Computed values

tetragonal B4BaOs2Re2 in #81 by DFT (r2SCAN) → unit cell volume (Z = 2) 241.2 Å³
Pa2VO6 in P42/mnm by r2SCAN+rVV10 → unit cell volume (Z = 2) 252.9 Å³, volume per atom 14.05 Å³
orthorhombic Si4TaV in #38 by PET-OMAD-S (machine-learned potential) → unit cell volume (12 atoms) 163.8 Å³, volume per atom 13.65 Å³
tetragonal In2Mg2N4Sr in #83 by DFT (r2SCAN) → unit cell volume 265.7 Å³, number of formula units Z 2, volume per atom 14.76 Å³
MgAu in P4/nmm by DFT (r2SCAN) → unit cell volume 73.52 Å³, number of formula units Z 2, volume per atom 18.38 Å³
orthorhombic FeO6SbSr2 in #65 by r2SCAN+U → unit cell volume 502.8 Å³, number of atoms in the cell 40
Rb4Re2O9 in C2 by DFT (r2SCAN) → unit cell volume (Z = 2) 570.9 Å³
monoclinic SbSeSn2Te3 in #5 by DFT (r2SCAN) → unit cell volume 929.8 Å³, number of atoms in the cell 28
tetragonal BeTe2Zn in #122 by r2SCAN+rVV10 → unit cell volume (16 atoms) 401.3 Å³
monoclinic O8SiZr3 in #12 by rigid-ion Morse (force field) → unit cell volume 279.0 Å³, number of formula units Z 2
orthorhombic Ni2W in #71 by DFT (r2SCAN) → unit cell volume (6 atoms) 72.66 Å³
tetragonal O8ThW2 in #87 by DFT (r2SCAN) → unit cell volume 426.4 Å³, number of formula units Z 2, volume per atom 19.38 Å³
Co4Pd2Ni in R3m by EAM (force field) → unit cell volume (hexagonal axes, 21 atoms) 259.6 Å³
monoclinic C4TaTi4 in #12 by DFT (r2SCAN) → unit cell volume 207.4 Å³, number of formula units Z 2
monoclinic Ge2HfSi2Ti in #5 by PET-OMat-S (machine-learned potential) → unit cell volume (12 atoms) 194.3 Å³
trigonal Al8As3P2Sb3 in #156 by DFT (r2SCAN) → unit cell volume 393.7 Å³, number of formula units Z 1, volume per atom 24.61 Å³
cubic AlFeIrTi in #216 by DFT (r2SCAN) → unit cell volume 210.2 Å³, number of formula units Z 4
trigonal Cu2Ga2MgZn in #164 by hybrid DFT (HSE06) → unit cell volume 92.64 Å³, number of formula units Z 1
tetragonal CGa2Mn2Y in #123 by MACE-MPA-0 (machine-learned potential) → unit cell volume 86.21 Å³, number of atoms in the cell 6
rhombohedral CoPd2PtTe6 in #148 by DFT (PBEsol) → unit cell volume (hexagonal axes) 669.2 Å³, number of formula units Z 3
tetragonal AlCo4In5Ni2 in #139 by r2SCAN-L → unit cell volume 348.9 Å³, number of atoms in the cell 24, volume per atom 14.54 Å³
monoclinic AlGaInN3 in #4 by DFT-LDA → unit cell volume 142.9 Å³, number of atoms in the cell 12
tetragonal CuHfZr in #107 by PET-MAD-S 1.6 (machine-learned potential) → unit cell volume 113.3 Å³, number of formula units Z 2
Zr2SnO5 in Pnma by r2SCAN+rVV10 → unit cell volume (32 atoms) 423.7 Å³, volume per atom 13.24 Å³
In3AsSe3 in Pmm2 by DFT (r2SCAN) → unit cell volume (7 atoms) 210.3 Å³
trigonal kalsilite (AlKO4Si) by MACE-MPA-0 (machine-learned potential) → unit cell volume 210.6 Å³, number of atoms in the cell 14, volume per atom 15.04 Å³
beta-HgO2 by r2SCAN+D4 → unit cell volume (Z = 4) 177.7 Å³
tetragonal GaMgP in #129 by DFT (r2SCAN) → unit cell volume (Z = 2) 116.1 Å³
YNi2Ga in R-3m by SevenNet-l3i5 (machine-learned potential) → unit cell volume (hexagonal axes) 202.7 Å³, number of atoms in the cell 12
monoclinic H3Na3SSe2 in #8 by r2SCAN+rVV10 → unit cell volume 326.0 Å³, number of formula units Z 2
orthorhombic CaGaIrLa in #38 by PET-MAD-S 1.6 (machine-learned potential) → unit cell volume 199.0 Å³, number of atoms in the cell 8
Cs2AuPI6 in P4/mmm by MACE-MPA-0 (machine-learned potential) → unit cell volume (Z = 1) 401.6 Å³